Computed values

At the DFT (r2SCAN) level, rhombohedral PbRaF6 (#148) shows a computed band-gap energy of 4.07 eV.

According to hybrid DFT (HSE06), Li4GeSiO6 (C2) has a computed band-gap energy of 7.21 eV.

According to DFT (r2SCAN), monoclinic TaZrC (#12) has an interband ε2 at 0.5 eV of 44, an interband ε2 at 0.75 eV of 27, an interband ε2 at 1 eV of 24, an interband ε2 at 1.25 eV of 20, an interband ε2 at 1.5 eV of 20 and an interband ε2 at 2 eV of 18.

According to DFT (r2SCAN), triclinic InPdF6 (#2) has a single-crystal elastic constant C11 of 47.6 GPa, a single-crystal elastic constant C12 of 10.9 GPa, a single-crystal elastic constant C13 of 27.2 GPa, a single-crystal elastic constant C22 of 53.2 GPa, a single-crystal elastic constant C23 of 37.7 GPa and a single-crystal elastic constant C33 of 79.9 GPa.

At the DFT (r2SCAN) level, orthorhombic IrCoMnNb (#47) shows an iridium 5d occupation number per atom of 8.0 and an EF-referenced center of mass of the occupied Ir 5d partial DOS of -3.98 eV.

According to hybrid DFT (HSE06), Dy(SeO3)Cl (Pnma) (remark: 4f levels left out) has a computed band-gap energy of 6.03 eV.

At the the study of a defect in HSE06 (with r2SCAN's lattice and size correction) level, As on Zr's site in ZrO2 (Pca21) shows a donor level below the CBM (HSE06) of 2.98 eV, a defect acceptor charge transition level (CTL) relative to EV from the HSE06 hybrid functional of 2.53 eV and a HSE06 depth of the defect's deepest level from the nearer band edge of 2.53 eV.

According to DFT (r2SCAN), Au2Ag6Bi (Immm) (at 1.5 GPa) (remark: doubtful: the k-mesh, or the interpolation on it, may be too coarse) has an average DOS within approximately ±0.2 eV of the Fermi level of 0.241 states/eV per atom.

At the hybrid DFT (HSE06) level, As2Se3 (Pnma) (carriers: electrons) shows a HSE06 minimum same-k energy spacing from the lowest conduction band to the next near the conduction band minimum (up to 5 eV) of 0.00 eV and a limited electron m*_DOS (HSE06) of 1.02 mₑ.

At the r2SCAN + SOC level, electrons in Si(CN2)2 (Pn-3m) shows an absolute Seebeck coefficient S(T = 900 K) at doping level N = 1e+18 cm⁻³ of -808 μV K⁻¹, an absolute Seebeck coefficient S(T = 900 K) at doping level N = 1e+19 cm⁻³ of -609 μV K⁻¹, an absolute Seebeck coefficient S(T = 900 K) at doping level N = 1e+20 cm⁻³ of -411 μV K⁻¹ and an absolute Seebeck coefficient S(T = 900 K) at doping level N = 1e+21 cm⁻³ of -213 μV K⁻¹.

According to DFT (r2SCAN), LaZn2Ga2 (P4/nmm) has a cell volume per atom of 19.5 A^3/atom.

According to r2SCAN+rVV10, Ba2SeS (R-3m) has a cv at 298 K of 0.251 J/g·K.